r²SCAN+rVV10 run on NaSc2S3 (space group P-3m1) finished: shear modulus = 48 GPa, modulus of elasticity = 117 GPa
LAK run on Mo4GeC2Sb (space group P-6m2, No. 187) (remark: doubtful: it includes the strain energy of another functional's geometry) finished: enthalpy of formation = 0.06 eV per atom
MPB, on r²SCAN with the gap of HSE06 run on anti-K2NiF4-type Ca4As2O finished: shortest wavelength with anomalous dispersion in a waveguide = 918 nm
MACE-MPA-0 (machine-learned potential) run on BaCaMnCoO5 (space group I4/mmm), +2% uniaxial strain along [001] finished: volume per atom = 13.3 Å3/atom
r²SCAN+U run on KFeAs2O7 (space group P-1) finished: Pugh ratio (K/G) = 1.42, P-wave velocity VP = 4.70 km s⁻¹, shear-wave speed cs = 2.84 km s⁻¹, vm = 3.13 km s⁻¹, ΘD = 385 K, minimal lattice thermal conductivity (k_min) = 0.98 W/m·K
r2SCAN meta-GGA run on NaPt3B (space group P6/mmm, No. 191) finished: a-axis resistivity at room temperature = 9.1 μΩ cm, ρc(300 K) = 6.5 μΩ cm
r²SCAN with HSE06 band edges run on SrMgSbF (space group P4/nmm), C on Sb's site, in the growth that favours it most finished: formation energy E_f of the defect with charge +1 for a Fermi level at the top of the valence band = 2.38 eV, formation energy E_f of the defect with charge 0 for a Fermi level at the top of the valence band = 2.14 eV, formation energy E_f of the defect with charge -1 for a Fermi level at the top of the valence band = 3.10 eV
r2SCAN meta-GGA run on CuSeO4 (space group C2221) finished: electron effective mass m* = 8.80 m0